r²SCAN+rVV10 predicts that PbH₂ (space group P4/nmm) has an energy above hull of 68 meV/atom, a cohesive energy of 2.53 eV/atom, a states at Fermi level of 0.10 per eV per atom, an unenhanced Sommerfeld coefficient of 0.72 mJ/(mol K²), a density of 5.79 g/cm³ and a formation energy with spin-orbit coupling of 0.060 eV/atom.

r2SCAN gives ZnPtBa₂ (space group Amm2) an energy above hull of 43 meV/atom, a cohesive energy of 3.38 eV/atom, a states at Fermi level of 0.67 per eV per atom, an unenhanced Sommerfeld coefficient of 6.32 mJ/(mol K²), a density of 6.74 g/cm³ and a formation energy with spin-orbit coupling of -0.550 eV/atom.

r2SCAN gives RuYGeH (space group P4/nmm) an energy above hull of 10 meV/atom, a cohesive energy of 4.89 eV/atom, a states at Fermi level of 0.37 per eV per atom, an unenhanced Sommerfeld coefficient of 3.48 mJ/(mol K²) and a density of 7.22 g/cm³.

r2SCAN gives MnNi6Ge (space group P4/mmm) an energy above hull of 18 meV/atom, a cohesive energy of 4.58 eV/atom, a states at Fermi level of 0.55 per eV per atom, an unenhanced Sommerfeld coefficient of 10.32 mJ/(mol K²) and a density of 8.95 g/cm³.

r2SCAN predicts that TiVAu (space group P4/nmm) has an energy above hull of 34 meV/atom, a cohesive energy of 4.54 eV/atom, a states at Fermi level of 1.01 per eV per atom, an unenhanced Sommerfeld coefficient of 7.17 mJ/(mol K²), a density of 10.13 g/cm³ and a formation energy with spin-orbit coupling of -0.303 eV/atom.

r2SCAN predicts that NaCm₂F₈ (space group C2/m) has an energy above hull of 0.0 meV/atom, a cohesive energy of 5.11 eV/atom, a states at Fermi level of 0.25 per eV per atom, an unenhanced Sommerfeld coefficient of 0.71 ×10⁻⁴ k_B/K per atom, a density of 7.32 g/cm³ and a net moment of 13 μB per formula unit.

r2SCAN predicts that W₂V₂Nb (space group R3̄m) has an energy above hull of 74 meV/atom, a cohesive energy of 6.36 eV/atom, a states at Fermi level of 1.07 per eV per atom, an unenhanced Sommerfeld coefficient of 12.60 mJ/(mol K²), a density of 12.24 g/cm³ and a formation energy with spin-orbit coupling of -0.003 eV/atom.

Experiment gives ScB2 (P6/mmm) a Sommerfeld coefficient of 2.199 mJ/(mol K²) and a density of 3.67 g/cm³ (hexagonal, theoretical density). r2SCAN gives AlB2-type ScB2 (space group P6/mmm) an energy above hull of 0.0 meV/atom, a cohesive energy of 6.37 eV/atom, a states at Fermi level of 0.28 per eV per atom, an unenhanced Sommerfeld coefficient of 2.01 mJ/(mol K²) and a density of 3.67 g/cm³.